Computed values

We ran PET-MAD-S 1.6 (machine-learned potential) on ordered Nb₀.₅Ta₀.₅C (P4/mmm, No. 123) and found that its cell volume (4 atoms) is 44.82 Å³ and its volume per atom is 11.20 Å³.